Calculated properties

Task: estimate the Boltzmann equation in r2SCAN, with Cd's mass set to 200.6 result for MgCdTe2 (I-42d) (temperature: 300, mass of: Cd, mass: 200.6).
Answer: orientation-averaged phonon thermal conductivity at 300 K from the Boltzmann transport equation using r²SCAN and a modified mass for one element 3.42 W/(m K), lattice thermal conductivity along the most conductive direction at 300 K (BTE, r2SCAN, atomic mass of one element changed) 3.45 W/(m K), r2SCAN BTE phonon thermal conductivity κ_ph in the direction of poorest heat conduction at 300 K, with one element assigned a different mass 3.36 W/(m K), ratio of κ_ph along the most conductive direction to that along the least conductive at 300 K with one element assigned a different mass (Boltzmann transport, r²SCAN meta-GGA) 1.03, direction-averaged κ_L at 300 K without isotope scattering (r2SCAN phonon BTE, modified atomic mass for one element) 3.48 W/(m K) and mean relative phonon linewidth at 300 K (BTE, r2SCAN, one element's mass changed) 1.36 %

Task: estimate the r2SCAN+rVV10 with HSE06 band edges result for Im-3m Li(111) on P63/mmc WSe2(0001) (remark: this method failed a lab check: a barrier's change between two metals on one substrate).
Answer: n-SBH 0.40 eV and p-SBH 1.01 eV

Q: What does DFT-r2SCAN give for tetragonal Al3Pd2Ti (P4/mmm)?
A: The magnetic moment per atom is 0.00 μB/atom.

Q: What does DFT-r2SCAN give for the (102) surface plane of orthorhombic yttrium(III) telluride (Y2Te3) (Fddd)?
A: The surface energy is 0.48 J m⁻².

Task: estimate the DFT-r2SCAN result for orthorhombic CoPt2Zn (Cmmm).
Answer: average Bader volume of Co 10.2 Å3, average Bader volume of Pt 17.6 Å3 and average Bader volume of Zn 9.8 Å3

Q: What does DFT-r2SCAN give for Zn2SnO4 (P4122)?
A: The percentage change in lattice constant a for a volume change of 1% is 0.33 and the percentage lattice strain Δc/c at 1% volume dilatation is 0.35.

Task: estimate the DFT-HSE06 result for zinc-blende MgSe (F-43m).
Answer: computed electronic band gap 3.62 eV
In the lab, MgSe (F-43m) shows a band gap of 4.05 eV (zinc blende, 300 K).

Task: estimate the r2SCAN+SOC result for tetragonal BaCd2Ge2 (I4/mmm) (remark: The undoped crystal's own electrons and holes change the coefficient by 10 μV/K or more up to 10²¹ per cm³ at 300 K, up to 10²¹ at 600 K and up to 10²¹ at 900 K, and the second set's often at heavier doping and lower temperature too. Those values, of which some even have their sign reversed, hang on the overlap, and on giving electrons and holes the same relaxation time. r2SCAN can close a real gap).
Answer: undoped electrical conductivity over relaxation time along the a axis at 300 K 220 ×10¹⁸ per Ω m s, undoped electrical conductivity over relaxation time along the a axis at 600 K 230 ×10¹⁸ per Ω m s, undoped electrical conductivity over relaxation time along the a axis at 900 K 240 ×10¹⁸ per Ω m s, undoped electrical conductivity over relaxation time along the c axis at 300 K 150 ×10¹⁸ per Ω m s, undoped electrical conductivity over relaxation time along the c axis at 600 K 170 ×10¹⁸ per Ω m s and undoped electrical conductivity over relaxation time along the c axis at 900 K 190 ×10¹⁸ per Ω m s